Calculated properties

r²SCAN+rVV10 predicts that Tl<sub>2</sub>Nb<sub>3</sub>S<sub>6</sub> (R32) has a least plasma energy over polarisations of 0.21 eV, a share of sunlight that a flat surface absorbs of 66 %, a plasmonic quality −ε1/ε2 at 633 nm of 0.00 and a reflectance at 633 nm of 27 %.
r2SCAN meta-GGA predicts that AgIBr (P-1) (wavelength: 700, thickness: 10) has a least plasma energy over polarisations of 0.62 eV, a width of the clear window above the lowest plasmon of 1.06 eV, a reflectance at 700 nm of 45 %, a plasmonic quality −ε1/ε2 at 700 nm of 0.64, a lightness L* of 71 and a redness a* of 0.00.
r²SCAN+rVV10 gives Ag<sub>4</sub>Te<sub>5</sub>Se<sub>3</sub> (P-3m1) a least plasma energy over polarisations of 5.11 eV and a mean ε2 of the transitions between bands from 800 to 2500 nm of 53.5.
r2SCAN meta-GGA predicts that SrPtSb (P-6m2) has a least plasma energy over polarisations of 2.85 eV, a share of sunlight that a flat surface absorbs of 51 % and a transmittance of daylight through a film 200 nm thick of 0.0 %.
r2SCAN meta-GGA gives half-Heusler MgPtSb (F-43m) a least plasma energy over polarisations of 6.26 eV, a share of sunlight that a flat surface absorbs of 40 %, a plasmonic quality −ε1/ε2 at 300 nm of 0.00, a reflectance at 300 nm of 39 % and a transmittance of daylight through a film 10 nm thick of 73 %.
r2SCAN meta-GGA gives CaSn (Cmcm) a least plasma energy over polarisations of 2.29 eV, a share of sunlight that a flat surface absorbs of 59 %, a plasmonic quality −ε1/ε2 at 633 nm of 0.00, a reflectance at 633 nm of 45 % and a transmittance of daylight through a film 10 nm thick of 23 %.
DFT (PBEsol) predicts that LuScPd<sub>2</sub> (Fm-3m) (wavelength: 633, thickness: 10) has a least plasma energy over polarisations of 6.43 eV, a reflectance at 633 nm of 59 %, a plasmonic quality −ε1/ε2 at 633 nm of 0.79, a lightness L* of 74, a redness a* of 3 and a yellowness b* of 20.
DFT (PBEsol) predicts that Nb<sub>2</sub>Ga<sub>7</sub>C (R-3m) (wavelength: 532, thickness: 10) has a least plasma energy over polarisations of 3.40 eV, a reflectance at 532 nm of 82 %, a plasmonic quality −ε1/ε2 at 532 nm of 1.38, a lightness L* of 93, a redness a* of 0.00 and a yellowness b* of 4.